Simulation summary

| Formula | Symmetry | Method | Remark | Net magnetic moment [μB/atom] |
|---|---|---|---|---|
| FePdF₅ (iron palladium fluoride) | P2₁/c | r²SCAN | the magnetic order is undecided | 0.00 |
| Na₄Hf₃Se₁₄ (sodium hafnium selenide) | C2/c | r2SCAN+rVV10 | - | 0.00 |
| TbAsO4 | I41/a | GGA-PBE | 4f moments left out | 0.00 |
| Cd(SeCN)₂ | C2/m | r²SCAN | - | 0.00 |
| RbTlI6 | Pmn21 | r2SCAN+rVV10 | - | 0.00 |
| Rh3SnB | Pm-3m | r²SCAN | - | 0.00 |
| RbSrCl₃ (rubidium strontium chloride) | I4/mcm | r2SCAN+rVV10 | - | 0.00 |
| Cs₂HfF₆ (cesium hafnium fluoride) | P3̄m1 | HSEsol | - | 0.00 |
| Li₅Mn₆N₆ (lithium manganese nitride) | C222 | r²SCAN | - | 0.00 |
| SCl₄ | P1̄ | r2SCAN+rVV10 | - | 0.00 |
| (H₃O)PbI₃ | R3̄ | r²SCAN | - | 0.00 |
| Rb₂CaNiH₆ (rubidium calcium nickel hydride) | Fm3̄m | r²SCAN | - | 0.00 |
| Fe5CoP3 | Amm2 | r²SCAN | - | 0.93 |
| CsTl₂LuF₆ (cesium thallium lutetium fluoride) | R3 | r²SCAN | - | 0.00 |
| B2 OsAl | - | r²SCAN | - | 0.00 |
| Co₂₁Os₂B₆ (cobalt osmium boride) | Fm3̄m | r²SCAN | the magnetic order is undecided | 0.98 |